| formula | space group | functional | total magnetic moment per atom [Bohr magnetons per atom] | experiment |
|---|---|---|---|---|
| AlNa$_{2}$BS$_{4}$ | C2 | r2SCAN+rVV10 | 0.00 | - |
| K3Cu3P2 | R-3m | DFT (PBE) | 0.00 | - |
| KC$_{2}$N$_{3}$ | R3 | r2SCAN+rVV10 | 0.00 | - |
| Mg4TeSe3 | P63mc | r2SCANh | 0.00 | - |
| LiFe6PdN2 | P4/mmm | r2SCAN meta-GGA | 1.67 | - |
| face-centered cubic Ni | - | DFT (PBE) | 0.65 | saturation moment per atom = 0.6 μB (bulk) |
| AlPt$_{2}$Mg | P4/mmm | r2SCAN meta-GGA | 0.00 | - |
| AgLaO$_{2}$ | R-3m | r2SCAN meta-GGA | 0.00 | - |
| AlB2-type TaB2 | P6/mmm | r2SCAN meta-GGA | 0.00 | - |
| KTiF4 | P21/m | r2SCAN+U | 0.00 | - |
| Hf$_{3}$B$_{8}$ | Fmmm | r2SCAN meta-GGA | 0.00 | - |
| Pt3Ga5Si | P3m1 | r2SCAN meta-GGA | 0.00 | - |